{"formula": "Ca2OTe", "sg": "P4/nmm", "xc": "DFT-r2SCAN", "energy separation between the two highest valence bands [eV]": 0.00}
{"formula": "Ca₆AlN₅", "sg": "P6₃/mcm", "xc": "DFT-r2SCAN", "energy separation between the two highest valence bands [eV]": 0.00}
{"formula": "Bi2InO4Br", "sg": "P4/mmm", "xc": "DFT-r2SCAN", "energy separation between the two highest valence bands [eV]": 0.72}
{"formula": "HfSnO₃", "sg": "R3̄", "xc": "r²SCAN+rVV10", "energy separation between the two highest valence bands [eV]": 2.13}
{"formula": "YNbIr2Sb2", "sg": "Pmn21", "xc": "DFT-r2SCAN", "energy separation between the two highest valence bands [eV]": 0.20}
{"formula": "Sr₂AuP", "sg": "R3̄m", "xc": "r²SCAN+rVV10", "energy separation between the two highest valence bands [eV]": 0.00}
{"formula": "InGaBr₄", "sg": "P2/c", "xc": "r²SCAN+rVV10", "energy separation between the two highest valence bands [eV]": 0.04}
{"formula": "BiMg2O2(AsO4)", "sg": "Cmcm", "xc": "DFT-r2SCAN", "energy separation between the two highest valence bands [eV]": 0.00}